First-principles data

According to MACE-MPA-0 (machine-learned potential), TiNbN2 (space group P-6m2) has a volume of the unit cell (4 atoms) of 41.51 Å³.
According to HSE06, monoclinic La2Pb2SO3Cl2 (space group Pm, No. 6) has a volume of the conventional unit cell of 242.8 Å³ and a number of formula units Z of 1.
According to r2SCAN, monoclinic NiCu8Zn3 (space group Pm, No. 6) has a unit cell volume (12 atoms) of 141.8 Å³.
At the PET-OMAD-S (machine-learned potential) level, cubic Zr2MoRu (space group Fm-3m, No. 225) shows a conventional cell volume (Z = 4) of 277.0 Å³ and a volume per atom of 17.31 Å³.
According to r2SCAN+rVV10, trigonal Na3C4S (space group P3m1, No. 156) has a volume of the conventional unit cell of 309.9 Å³ and a number of atoms in the cell of 16.
According to r2SCAN, tetragonal BaRh2B2 (space group I4/mmm, No. 139) has a cell volume of 174.9 Å³, a number of atoms in the cell of 10 and a volume per atom of 17.49 Å³.
At the r2SCAN level, cubic carbon (space group Fd-3m, No. 227) shows a unit cell volume of 45.24 Å³, a number of atoms in the cell of 8 and a volume per atom of 5.655 Å³.
At the vdW-DF-cx level, NaFeP (space group P4/nmm) shows a cell volume of 95.71 Å³ and a number of atoms in the cell of 6.